Calculated properties

Compound; Space group; System; Functional; Result
YNi2Ga2C; #123; -; r²SCAN; lowest zone-center optical phonon frequency (negative if imaginary) 73.74 cm⁻¹
MgZrNi2; Fm-3m; +0.75% shear strain between [001] and [110]; r²SCAN; lowest zone-center optical phonon frequency (negative if imaginary) 116.7 cm⁻¹
Sr6Bi3IBr2; #12; +1.5% (001) biaxial strain; GGA-PBEsol; lowest zone-center optical phonon frequency (negative if imaginary) 26.12 cm⁻¹
CsRbHCl; #160; -; PET-OMat-S (machine-learned potential); lowest zone-center optical phonon frequency (negative if imaginary) 45.05 cm⁻¹
LuCuO2; #166; +2% (10-10) biaxial strain; HSE06; lowest zone-center optical phonon frequency (negative if imaginary) 111.6 cm⁻¹
ZnZrO3; #148; -; SevenNet-0 (machine-learned potential); lowest zone-center optical phonon frequency (negative if imaginary) 110.0 cm⁻¹
Sr2PtAl; #160; uniaxial strain ε = -1% along [11-20]; r²SCAN; lowest zone-center optical phonon frequency (negative if imaginary) 66.42 cm⁻¹
Zn5SSe4; #160; -; r²SCAN; "lowest zone-center optical phonon frequency (negative if imaginary) 39.21 cm⁻¹; mean electronic dielectric constant ε∞ 6.209; static refractive index n(0) averaged over directions 2.492"
rock salt TaC; -; -0.5% (110) biaxial strain; HSE06; lowest zone-center optical phonon frequency (negative if imaginary) 569.5 cm⁻¹
Rh7Ga; #225; uniaxial strain ε = +0.8% along [001]; r²SCAN; lowest zone-center optical phonon frequency (negative if imaginary) 110.9 cm⁻¹
Zr7Te; #225; -; GGA-PBEsol; lowest zone-center optical phonon frequency (negative if imaginary) 68.43 cm⁻¹
ScLiTe2; #160; -; GGA-PBEsol; lowest zone-center optical phonon frequency (negative if imaginary) 77.82 cm⁻¹
Pd4Ge; #65; -; HSE06; lowest zone-center optical phonon frequency (negative if imaginary) 97.61 cm⁻¹
MgY2Ag; #123; -; LDA; lowest zone-center optical phonon frequency (negative if imaginary) 99.18 cm⁻¹
V9Ti2Re; #65; +3% (010) biaxial strain; GGA-PBEsol; lowest zone-center optical phonon frequency (negative if imaginary) 121.7 cm⁻¹
Ca4Zr3O10; #139; -; MACE-MPA-0 (machine-learned potential); lowest zone-center optical phonon frequency (negative if imaginary) -159.2 cm⁻¹